Computed values

orthorhombic Mg3MoN4 in Pmn2_1, Mg vacancy (VMg), site 2a at 0 0.16 0; r²SCAN with HSE06 band edges (remark: further charges may be stable); ZPL energy for electron capture by the -1 charge state: 2.78 eV; lattice relaxation energy for electron capture by the -1 charge state: 0.50 eV; mean phonon energy ħω for electron capture at q = -1: 72 meV; Huang–Rhys factor S (lower bound, electron capture, q = -1): 6.9; classical ΔEb for nonradiative electron capture at charge -1: 2.61 eV; free-to-bound emission peak (radiative electron capture, initial q = -1): 2.28 eV
monoclinic GaAl2Sb3 in Cc, Si incorporated on the Ga sublattice (SiGa); r²SCAN+rVV10 with HSE06 band edges; ZPL (h⁺ capture at q = -1): 1.21 eV
monoclinic AsS2 in P2_1, Br incorporated on the S sublattice (BrS), site 2a at 0.32 0.51 0.44; r²SCAN+rVV10 with HSE06 band edges; ZPL energy for electron capture by the 0 charge state: 1.16 eV; lattice relaxation energy for electron capture by the 0 charge state: 0.57 eV; mean phonon energy ħω for electron capture at q = 0: 28 meV; Huang–Rhys factor S (lower bound, electron capture, q = 0): 20.2; classical ΔEb for nonradiative electron capture at charge 0: 0.15 eV; free-to-bound emission peak (radiative electron capture, initial q = 0): 0.59 eV
La3MgAlS7 in P63, Ca on La's site; r²SCAN with HSE06 band edges; ZPL energy for electron capture by the 0 charge state: 2.94 eV; lattice relaxation energy for electron capture by the 0 charge state: 0.60 eV; mean phonon energy ħω for electron capture at q = 0: 29 meV; Huang–Rhys factor S (lower bound, electron capture, q = 0): 20.7; classical ΔEb for nonradiative electron capture at charge 0: 2.27 eV; free-to-bound emission peak (radiative electron capture, initial q = 0): 2.34 eV
Hf2ZrPt4Sb4 in I-42m, Sb vacancy, site 4e at 0 0 0.27; r²SCAN with HSE06 band edges; ZPL energy for electron capture by the 0 charge state: 0.87 eV; lattice relaxation energy for electron capture by the 0 charge state: 0.10 eV; mean phonon energy ħω for electron capture at q = 0: 18 meV; Huang–Rhys factor S (lower bound, electron capture, q = 0): 5.6; classical ΔEb for nonradiative electron capture at charge 0: 1.48 eV; free-to-bound emission peak (radiative electron capture, initial q = 0): 0.77 eV
triclinic sodium metaphosphate in P-1, O self-interstitial (O_i); r²SCAN with HSE06 band edges; ZPL energy for electron capture by the -1 charge state: 3.90 eV; lattice relaxation energy for electron capture by the -1 charge state: 3.06 eV
orthorhombic NdPS in Pnma, As incorporated on the S sublattice (AsS), site 4c at 0.48 0.25 0.69; r²SCAN with HSE06 band edges; ZPL (h⁺ capture at q = -1): 0.54 eV; reorganisation energy λ for hole capture by a centre of charge -1: 0.21 eV; ⟨ħω⟩ (h⁺ capture, initial q = -1): 14 meV; lower limit of the Huang-Rhys parameter for hole capture at q = -1: 15.2; crossing-point barrier for nonradiative multiphonon hole capture by the center in charge state -1: 0.13 eV; free-to-bound emission peak (radiative hole capture, initial q = -1): 0.33 eV
2H-tungsten disulfide, Hf incorporated on the W sublattice (HfW); hybrid DFT (HSE06); ZPL (h⁺ capture at q = -2): 0.86 eV; reorganisation energy λ for hole capture by a centre of charge -2: 0.02 eV; free-to-bound emission peak (radiative hole capture, initial q = -2): 0.85 eV; photoluminescence linewidth at 300 K for recombination of a valence-band hole with the defect in charge state -2: 0.07 eV
zinc-blende GaAs in F-43m, Ru on Ga's site; r²SCAN with HSE06 band edges; ZPL energy for electron capture by the +1 charge state: 0.79 eV; lattice relaxation energy for electron capture by the +1 charge state: 0.20 eV; mean phonon energy ħω for electron capture at q = +1: 22 meV; Huang–Rhys factor S (lower bound, electron capture, q = +1): 9.4; free-to-bound emission peak (radiative electron capture, initial q = +1): 0.59 eV
orthorhombic Si2(CN2)N2 in Aea2, Mo interstitial (Mo_i); hybrid DFT (HSE06); ZPL energy for electron capture by the +1 charge state: 3.62 eV; lattice relaxation energy for electron capture by the +1 charge state: 1.05 eV; mean phonon energy ħω for electron capture at q = +1: 75 meV; Huang–Rhys factor S (lower bound, electron capture, q = +1): 14.0; classical ΔEb for nonradiative electron capture at charge +1: 1.58 eV; free-to-bound emission peak (radiative electron capture, initial q = +1): 2.57 eV
MgZn3S4 in I-42m, interstitial S; r²SCAN with HSE06 band edges; ZPL energy for electron capture by the +1 charge state: 3.07 eV; lattice relaxation energy for electron capture by the +1 charge state: 0.44 eV; mean phonon energy ħω for electron capture at q = +1: 38 meV; Huang–Rhys factor S (lower bound, electron capture, q = +1): 11.5; classical ΔEb for nonradiative electron capture at charge +1: 3.97 eV; free-to-bound emission peak (radiative electron capture, initial q = +1): 2.63 eV
ferroelectric orthorhombic zirconia, W incorporated on the Zr sublattice (WZr); hybrid DFT (HSE06) (remark: further charges may be stable); ZPL (h⁺ capture at q = +1): 2.95 eV; reorganisation energy λ for hole capture by a centre of charge +1: 0.93 eV; ⟨ħω⟩ (h⁺ capture, initial q = +1): 77 meV; lower limit of the Huang-Rhys parameter for hole capture at q = +1: 12.2; crossing-point barrier for nonradiative multiphonon hole capture by the center in charge state +1: 1.09 eV; free-to-bound emission peak (radiative hole capture, initial q = +1): 2.02 eV
orthorhombic yttrium orthoaluminate in Pnma, Al self-interstitial (Al_i); r²SCAN with HSE06 band edges (remark: further charges may be stable); ZPL (h⁺ capture at q = +2): 4.70 eV; reorganisation energy λ for hole capture by a centre of charge +2: 1.90 eV; free-to-bound emission peak (radiative hole capture, initial q = +2): 2.80 eV; photoluminescence linewidth at 300 K for recombination of a valence-band hole with the defect in charge state +2: 0.83 eV
rutile SnO2 in P42/mnm, C on Sn's site; hybrid DFT (HSE06); ZPL energy for electron capture by the +1 charge state: 1.66 eV; lattice relaxation energy for electron capture by the +1 charge state: 1.18 eV; mean phonon energy ħω for electron capture at q = +1: 62 meV; Huang–Rhys factor S (lower bound, electron capture, q = +1): 19.1; classical ΔEb for nonradiative electron capture at charge +1: 0.05 eV
pyrite-type MgSe2, Se vacancy (VSe); r²SCAN with HSE06 band edges; ZPL (h⁺ capture at q = -1): 2.11 eV; reorganisation energy λ for hole capture by a centre of charge -1: 0.91 eV; ⟨ħω⟩ (h⁺ capture, initial q = -1): 20 meV; lower limit of the Huang-Rhys parameter for hole capture at q = -1: 46.7; crossing-point barrier for nonradiative multiphonon hole capture by the center in charge state -1: 0.39 eV; free-to-bound emission peak (radiative hole capture, initial q = -1): 1.19 eV
polar orthorhombic hafnium oxide in Pca2_1, As incorporated on the O sublattice (AsO), site 4a at 0.13 0.43 0.36; r²SCAN with HSE06 band edges (remark: further charges may be stable); ZPL (h⁺ capture at q = -1): 3.41 eV; free-to-bound emission peak (radiative hole capture, initial q = -1): 2.48 eV